Compound & Space group & Method & Result \\
\hline
trigonal ordered In0.5Al0.5Sb & P3m1, trigonal & DFT-r2SCAN & volume of the unit cell (12 atoms) 387.4 Å³ \\
orthorhombic palladium telluride Pd3Te2 & Cmcm, orthorhombic & revTPSS & volume of the unit cell (20 atoms) 382.8 Å³; volume per atom 19.14 Å³ \\
KF & Fm-3m & DFT-PBE & volume of the unit cell (8 atoms) 158.8 Å³ \\
FePt & I41/amd & DFT-r2SCAN & volume of the unit cell 111.8 Å³; number of formula units Z 4; volume per atom 13.98 Å³ \\
HfIrPdIn & F-43m & rSCAN & volume of the unit cell 276.1 Å³; number of formula units Z 4 \\
hexagonal sodium calcium phosphide NaCaP & P-62m, hexagonal & DFT (LDA) & volume of the unit cell (9 atoms) 192.1 Å³ \\
trigonal tin cadmium mercury selenide SnCdHgSe3 & P3m1, trigonal & DFT-r2SCAN & volume of the unit cell (6 atoms) 191.7 Å³ \\
cubic ordered Sn0.125Si0.875 & P-43m, cubic & PET-OMat-S (machine-learned potential) & volume of the unit cell 176.4 Å³; number of atoms in the cell 8; volume per atom 22.05 Å³ \\
rhombohedral CaLaAlGeO6 & R3, rhombohedral & DFT-r2SCAN & volume of the unit cell (hexagonal axes, Z = 3) 320.7 Å³; volume per atom 10.69 Å³ \\
rhombohedral hafnium zirconium vanadium oxide HfZr3VO10 & R3m, rhombohedral & SevenNet-0 (machine-learned potential) & volume of the unit cell (hexagonal axes, 45 atoms) 488.5 Å³; volume per atom 10.86 Å³ \\
orthorhombic manganese zinc boride Mn6ZnB6 & Cmmm, orthorhombic & DFT-PBEsol & volume of the unit cell (26 atoms) 217.9 Å³; volume per atom 8.380 Å³ \\
alpha-Ti & P63/mmc & DFT-PBE & volume of the unit cell 34.99 Å³; number of atoms in the cell 2; volume per atom 17.50 Å³ \\
orthorhombic yttrium tin germanide YSnGe & Cmcm, orthorhombic & DFT (LDA) & volume of the unit cell 267.3 Å³; number of atoms in the cell 12; volume per atom 22.28 Å³ \\
monoclinic silver indium fluoride Ag5InF8 & C2/m, monoclinic & PET-MAD-S 1.6 (machine-learned potential) & volume of the unit cell (28 atoms) 435.4 Å³; volume per atom 15.55 Å³ \\
orthorhombic intermetallic NbMo & Cmmm, orthorhombic & DFT-PBE & volume of the unit cell (Z = 2) 66.98 Å³ \\
trigonal chromium palladium telluride Cr2PdTe6 & P-31m, trigonal & rVV10 & volume of the unit cell 240.0 Å³; number of atoms in the cell 9 \\
tetragonal calcium magnesium cadmium selenide CaMg2CdSe4 & I4/mmm, tetragonal & r2SCANh & volume of the unit cell 362.5 Å³; number of atoms in the cell 16 \\
Cd7ZnSe8 & P3m1 & DFT-r2SCAN & volume of the unit cell 449.4 Å³; number of formula units Z 1 \\
CdSnO3 & Pnma & MACE-MPA-0+D3(BJ) (machine-learned potential) & volume of the unit cell 246.2 Å³; number of formula units Z 4 \\
cubic BaSrLuBiO6 & F-43m, cubic & r2SCAN+D3(BJ) & volume of the unit cell 603.0 Å³; number of formula units Z 4 \\
cubic Ge4TeSe3 & Pm-3m, cubic & DFT (LDA) & volume of the unit cell 181.1 Å³; number of formula units Z 1; volume per atom 22.64 Å³ \\
NbRh3B & Pm-3m & DFT-r2SCAN & volume of the unit cell (5 atoms) 67.66 Å³ \\
orthorhombic HgCd3As2Br2 & Pmma, orthorhombic & DFT-r2SCAN & volume of the unit cell 494.4 Å³; number of formula units Z 2 \\
monoclinic zirconium scandium carbide Zr4Sc2C3 & C2/m, monoclinic & DFT-HSE06 & volume of the unit cell 309.8 Å³; number of atoms in the cell 18 \\